According to r2SCAN+rVV10, C3H4N4 (P-1) has a bulk modulus K of 18 GPa.